Calculated properties

At the DFT (PBE) level, TbB2C2 (P4/mbm) (remark: 4f moments left out) shows a total spin moment of 0.00 μB per formula unit.
At the hybrid DFT (HSE06) level, Mg6SiO8 (Fm-3m) shows a net moment per formula unit of 0.00 μB.
According to DFT (LDA), CePt (Pm-3m) has a total magnetic moment of 0.63 μB/formula unit.
At the r²SCAN+rVV10 level, Y10Ga3Te3 (P-62m) (remark: the magnetic order is undecided) shows a net magnetic moment of 0.00 μB/formula unit.
According to r²SCAN+U, SnVO4 (Cmmm) has a total magnetic moment of 1.00 μB per formula unit.
At the r²SCAN+rVV10 level, HgTe (Pnnm) shows a total magnetic moment of 0.00 μB per formula unit.
According to DFT (r2SCAN), Co3As (Cmcm) (remark: the magnetic order is undecided) has a magnetic moment per formula unit of 0.00 μB.
According to DFT (r2SCAN), Mn3Ni4Al (R-3m) has a net magnetic moment of 14.5 μB per formula unit.
At the DFT (r2SCAN) level, IrPtCu2Be4 (I4/mmm) shows a net magnetic moment of 0.00 μB per formula unit.
At the hybrid DFT (HSE06) level, B1 AlN shows a net moment per formula unit of 0.00 μB.
According to r²SCAN+U, BiNiF5 (C2/c) has a magnetic moment of 0.00 μB per formula unit.
At the DFT (r2SCAN) level, NaAlSi (P4/nmm) shows a total magnetic moment of 0.00 μB per formula unit.
According to DFT (r2SCAN), LiSbP2Se6 (P-31c) has a total spin moment per formula unit of 0.00 μB.
At the PBE+U level, Sr8V4O17 (Imm2) (remark: another spin order may be lower) shows a total magnetic moment of 2.00 μB per formula unit.
According to DFT (r2SCAN), BeF2 (I-42d) has a magnetic moment of 0.00 μB/formula unit.
According to DFT (PBE), NdNiSb (P63/mmc) (remark: 4f moments left out) has a total magnetic moment of 0.00 μB/formula unit.
At the r²SCAN+D4 level, TeO2 (Pnna) shows a net moment of 0.00 μB/formula unit.
According to DFT (PBE), Re3Co3Pt2 (Amm2) (remark: another spin order may be lower) has a total magnetic moment per formula unit of 4.50 μB.
According to r²SCAN+rVV10, Na2CdGeSe4 (I-4) has a net magnetic moment per formula unit of 0.00 μB.
According to DFT (r2SCAN), Sr21Gd2O24 (P2/m) (remark: the magnetic order is undecided) has a net magnetic moment of 14.00 μB/formula unit.
At the r²SCAN+U level, Ni2MnSbO6 (P1) shows a magnetic moment of 4.0 μB/formula unit.
According to HSE12s, FeTeO3F (P21/c) (remark: not the ground state) has a total magnetic moment of 5.00 μB/formula unit.
At the DFT (r2SCAN) level, YWB4 (Pbam) shows a net magnetic moment of 0.00 μB per formula unit.
At the DFT (r2SCAN) level, KCu2O4 (Fmmm) shows a net magnetic moment of 1.00 μB per formula unit.
According to DFT (PBEsol), ZrW3CrN5 (R3m) (remark: doubtful: the cell's symmetry or starting geometry may have kept it from a lower structure; another spin order may be lower) has a total spin moment per formula unit of 2.52 μB.
According to DFT (r2SCAN), Ba3(O2)4 (P21/m) (remark: the magnetic order is undecided) has a magnetic moment per formula unit of 2.00 μB.
At the DFT (PBEsol) level, CoNi2 (P-3m1) shows a net moment per formula unit of 2.95 μB.
According to r²SCAN+U+rVV10, RbCoBr4 (I41/amd) has a net magnetic moment of 0.00 μB per formula unit.
At the DFT (r2SCAN) level, SrPdF4 (I4/mcm) shows a net magnetic moment per formula unit of 0.00 μB.
According to DFT (r2SCAN), Ca2Mg12Mn4Rh9Pd8 (P-3m1) has a net magnetic moment of 0.00 μB/formula unit.
At the hybrid DFT (HSE06) level, HfTiNb4O8N4 (C2/m) shows a net magnetic moment of 0.00 μB/formula unit.
At the DFT (r2SCAN) level, CsRbRu2O8 (C2/m) shows a total spin moment of 0.00 μB/formula unit.